{"compound": "monoclinic Li2Mn3CrO8", "space_group": "C2/m, no. 12", "method": "r²SCAN+U", "effective electron mass at 3° to the a* axis [m₀]": 0.84, "electron effective mass along b [m₀]": 0.97, "electron m* at 3° relative to the c axis [m₀]": 1.0}
{"compound": "tetragonal Ti2Ni2AlSb", "space_group": "I-42d, no. 122", "method": "DFT (r2SCAN)", "average electron effective mass [m₀]": 0.96}